DFT results

Calculations on hexagonal LuCuSi (space group P63mc, no. 186) with r²SCAN yield a magnetic moment of 0.00 μB/formula unit.
Calculations on rhombohedral AuGaHfO3 (space group R-3m, no. 166) with r²SCAN yield a magnetic moment of 0.00 μB/formula unit.
Calculations on orthorhombic Pd5Al3 (space group Pbam, no. 55) with r²SCAN yield a magnetic moment of 0.00 μB/formula unit.
Calculations on tetragonal GdNiSi (space group I41md, no. 109) with GGA-PBEsol (remark: another spin order may be lower) yield a magnetic moment of 7.18 μB/formula unit.
With r²SCAN, we obtain for hexagonal Re3Fe4Pd (space group P-6m2, no. 187) a magnetic moment of 0.00 μB/formula unit.
Calculations on tetragonal Mn2GaPo (space group P4/nmm, no. 129) with r²SCAN yield a magnetic moment of 0.00 μB/formula unit.
With GGA-PBEsol, we obtain for tetragonal CeScSb (space group I4/mmm, no. 139) a magnetic moment of 1.79 μB/formula unit.
With HSE06, we obtain for trigonal KAl(SO4)2 (potassium aluminium sulfate) (space group P-3, no. 147) a magnetic moment of 0.00 μB/formula unit.
Calculations on monoclinic MnPaNpO6 (space group P21/c, no. 14) with r2SCAN+U yield a magnetic moment of 0.00 μB/formula unit.
With r2SCAN+rVV10, we obtain for cubic Sc3AsS3 (space group I4132, no. 214) a magnetic moment of 0.00 μB/formula unit.
Calculations on tetragonal ScFe (space group I4/mcm, no. 140) with GGA-PBEsol (remark: the magnetic order is undecided) yield a magnetic moment of 0.75 μB/formula unit.
Calculations on half-Heusler ZrCoSb with r²SCAN yield a magnetic moment of 0.00 μB/formula unit.
Calculations on hexagonal Y2FeCo3 (space group P63/mmc, no. 194) with GGA-PBEsol yield a magnetic moment of 4.41 μB/formula unit.
Calculations on Li4NbS2Cl3 (space group R-3m) with r2SCAN+rVV10 yield a magnetic moment of 0.00 μB/formula unit.
With r²SCAN, we obtain for rhombohedral PbBeGeO4 (space group R3, no. 146) a magnetic moment of 0.00 μB/formula unit.
With r²SCAN, we obtain for tetragonal Pd3Hg (space group I4/mmm, no. 139) a magnetic moment of 0.00 μB/formula unit.
With r2SCAN+rVV10, we obtain for tetragonal Th3IrO4H4 (space group P4/mmm, no. 123) (remark: the magnetic order is undecided) a magnetic moment of 0.43 μB/formula unit.
Calculations on Ti2MoAs5 (space group C2/m) with r2SCAN+rVV10 yield a magnetic moment of 0.00 μB/formula unit.
With PBEsol+SOC, we obtain for Rb2NaSmCl6 (space group Fm-3m) (remark: another spin order may be lower) a magnetic moment of 4.96 μB/formula unit.
With HSE06, we obtain for trigonal MoRuIrO6 (space group P3m1, no. 156) (remark: another spin order may be lower) a magnetic moment of 2.00 μB/formula unit.
Calculations on orthorhombic NaNbO3 (sodium niobium oxide) (space group Pnma, no. 62) with r²SCAN yield a magnetic moment of 0.00 μB/formula unit.
Calculations on monoclinic Cd5H2F12 (space group C2/m, no. 12) with HSE06+D3 yield a magnetic moment of 0.00 μB/formula unit.
Calculations on Sr2Rh3CuP4 (space group P-4m2) with r²SCAN yield a magnetic moment of 0.00 μB/formula unit.
Calculations on orthorhombic TaN2 (tantalum dinitride) (space group Pcca, no. 54) with r²SCAN yield a magnetic moment of 0.00 μB/formula unit.
Calculations on trigonal HfMnAs2 (space group P3m1, no. 156) with r²SCAN yield a magnetic moment of 0.00 μB/formula unit.
Calculations on CoSnO3 (space group R-3) with r²SCAN (remark: other calculations of this phase find no net moment) yield a magnetic moment of 3.0 μB/formula unit.
With r2SCAN+rVV10, we obtain for tetragonal Cu2FeBr4 (space group I-42m, no. 121) a magnetic moment of 0.00 μB/formula unit.
With HSE06, we obtain for monoclinic Ag4HgGe2S7 (space group Cc, no. 9) a magnetic moment of 0.00 μB/formula unit.
Calculations on triclinic Bi6Fe4O15 (space group P1, no. 1) with r2SCAN+U yield a magnetic moment of 0.00 μB/formula unit.
Calculations on trigonal TiMo2CN2 (space group P3m1, no. 156) with BEEF-vdW yield a magnetic moment of 0.40 μB/formula unit.
With rev-vdW-DF2, we obtain for hexagonal MoTe2 (molybdenum(IV) telluride) (space group P-6m2, no. 187) a magnetic moment of 0.00 μB/formula unit.
Calculations on orthorhombic Ti2PdAl (space group Cmmm, no. 65) with r²SCAN yield a magnetic moment of 0.00 μB/formula unit.